First-principles data

rhombohedral LaZrAs₂ (space group R-3m) by DFT (r2SCAN) => centroid of the occupied As 4s PDOS (E_F = 0) -11.04 eV, As 4p electron count per atom (filled states) 3.8, centroid of the occupied As 4p PDOS (E_F = 0) -3.11 eV
orthorhombic LaMg₂Pt (space group Cmcm) by DFT (r2SCAN) => 400–700 nm absorption cross section per volume of a sphere in water in the small-particle limit 20 μm²/μm³, 700–1350 nm absorption cross section per volume of a sphere in water in the small-particle limit 5.8 μm²/μm³
monoclinic Ba₄SrAu₄ (space group C2/m) by DFT (r2SCAN) => interband contribution to ε_2 at 0.5 eV 48, interband contribution to ε_2 at 0.75 eV 29, interband contribution to ε_2 at 1 eV 26, interband contribution to ε_2 at 1.25 eV 22, interband contribution to ε_2 at 1.5 eV 17, interband contribution to ε_2 at 2 eV 8.2
orthorhombic Ti₃ZnAl₂ (space group Cmmm) by DFT (r2SCAN) => shear elastic modulus 76.3 GPa, elastic modulus 187 GPa, Poisson's ratio 0.23, crystallographic density D_x 4.55 g/cm3, bulk modulus B 114 GPa, A_U 1.1
rhombohedral Hf₃Pt₄ (space group R-3) by DFT (r2SCAN) => CIELAB lightness 76, CIELAB a* -2, b* 8, C* 8
tetragonal MgHgS₂ (space group I4₁/amd) by DFT (r2SCAN) => formation energy from the elements -0.83 eV atom⁻¹
triclinic P₄S₁₀ (space group P-1) by r2SCAN+rVV10 => average Bader charge of P 1.66 e, average Bader charge of S -0.66 e
ZrV6Sn6 (space group P6/mmm) by DFT (r2SCAN) => size of the V NMR quadrupolar coupling C_Q 7.00 MHz, V NQR frequency ν_NQR (highest line) 1.44 MHz
trigonal Sr₂ZnH₆ (space group P-3m1) by hybrid DFT (HSE06) => calculated band gap 2.05 eV
monoclinic SrSc(PO₄)₂ (space group C2/m) by DFT (r2SCAN) => average volume per atom 13.9 Å3/atom
Zn₂SnO₄(010) [spinel (110)] with a HoAs(100) overlayer by r2SCAN+rVV10 => minimum interfacial distance 2.16 Å, interfacial dipole shift -0.19 eV
CrTiTe4 (space group P2/m) by r2SCAN+rVV10 => d ln M/d ln V 0.27, bulk modulus B 29.2 GPa
tetragonal In₂S₃ (space group I4₁md), holes by HSE06 + SOC => absolute Seebeck coefficient S(T = 900 K) at doping level N = 1e+18 cm⁻³ 749 μV/K, absolute Seebeck coefficient S(T = 900 K) at doping level N = 1e+19 cm⁻³ 550 μV/K, absolute Seebeck coefficient S(T = 900 K) at doping level N = 1e+20 cm⁻³ 353 μV/K, absolute Seebeck coefficient S(T = 900 K) at doping level N = 1e+21 cm⁻³ 161 μV/K
trigonal NiGeSbO₆ (space group P-31c) by r2SCAN+U => stiffness matrix element C11 329 GPa, stiffness matrix element C12 144 GPa, stiffness matrix element C13 94.5 GPa, stiffness matrix element C33 199 GPa, stiffness matrix element C44 74.8 GPa, stiffness matrix element C15 -9.3 GPa
tetragonal VRh (space group P4/mmm), [110]–[001] shear strain: +2.25% by SCAN+rVV10 => calculated band gap 0.00 eV
MgHg4Se5 (space group I-4m2) by r2SCAN + SOC (remark: The undoped crystal's own electrons and holes change the coefficient by 10 μV/K or more up to 10¹⁹ per cm³ at 300 K, up to 10²⁰ at 600 K and up to 10²⁰ at 900 K, and the second set's often at heavier doping and lower temperature too. Those values, of which some even have their sign reversed, hang on the gap, and on giving electrons and holes the same relaxation time. r2SCAN can close a real gap. HSE06 gives these bands a gap of 0.32 eV) => undoped Seebeck coefficient α at room temperature (scattering rate ∝ DOS) -52 μV/K, undoped Seebeck coefficient α at 600 K (scattering rate ∝ DOS) -34 μV/K, undoped Seebeck coefficient α at 900 K (scattering rate ∝ DOS) -30 μV/K